| Compound | Theory | Resistivity at 300 K of a square wire 8 nm wide [μΩ cm] |
|---|---|---|
| CrB-type NbB | PBEsol | 22.7 |